Calculated properties

## trigonal Sr6N3ClF2 (P-3m1)
r2SCAN results
electric field gradient V_zz at Cl: 2.28 ×10²¹ V/m²
η of the EFG at Cl: 0.00
absolute value of eQV_zz/h at the chlorine nucleus: 4.50 MHz
highest Cl NQR frequency: 2.25 MHz
electric field gradient V_zz at F: -1.12 ×10²¹ V/m²
η of the EFG at F: 0.00

## tetragonal Cu2CrSe4 (I-42m)
r2SCAN+rVV10 and r2SCAN results
stiffness matrix element C11: 93.8 GPa
stiffness matrix element C12: 19.2 GPa
stiffness matrix element C13: 14.7 GPa
stiffness matrix element C33: 34.0 GPa
stiffness matrix element C44: 12.7 GPa
stiffness matrix element C66: 21.8 GPa

## amorphous Fe72P12B11W5
r2SCAN results
remark: a learned potential made the glass
harmonic lattice specific heat C_V at 500 K: 0.435 J g⁻¹ K⁻¹
harmonic lattice specific heat C_V at 600 K: 0.442 J g⁻¹ K⁻¹

## rhombohedral C8H18F6O6P2S2 (R-3m)
r2SCAN+rVV10 results
m_e* in the ab plane: 5.8 m_0
electron effective mass along the c axis: 3.0 m_0

## NiAl(110) on top of IrAs3(110)
r2SCAN+rVV10 with HSE06 band edges results
remark: this method failed a lab check: a barrier's change between two metals on one substrate
φ_Bn: 1.04 eV
φ_Bp: -0.31 eV

## wurtzite gallium nitride, carbon-lithium pair (C(N)–Li(Ga))
HSE06 results
remark: C_N–Li_Ga(+5) can rearrange into a lower defect; C_N–Li_Ga(+5) may not be converged; C_N–Li_Ga can rearrange into a lower defect
total magnetic moment in charge state +5: 0 μB

## tetragonal bromine (I4/m)
CHGNet 0.3.0+D3(BJ) (machine-learned potential) results
remark: doubtful: it relaxed to a cell whose proportions differ from the given one's by over 8%
lowest zone-centre optic mode frequency (negative when imaginary): -25.38 cm-1

## orthorhombic BaSbF5 (Pbcm)
r2SCAN+rVV10 results
theoretical band gap E_g: 5.18 eV